Computed values

When ZrTeFI (Pm) is calculated with HSE06+D3, the unit cell volume (8 atoms) is 203.0 Å³.
When Ta3Si2 (P4/mbm) is calculated with r2SCAN meta-GGA, the unit cell volume (10 atoms) is 156.2 Å³ and the volume per atom is 15.62 Å³.
We ran DFT (PBEsol) on Chevrel-phase NdMo6Se8 and found that its volume of the unit cell (hexagonal axes) is 902.5 Å³ and its number of atoms in the cell is 45.
When HfZr2Bi3 (Cmcm) is calculated with r2SCAN meta-GGA, the unit cell volume is 602.4 Å³ and the number of formula units Z is 4.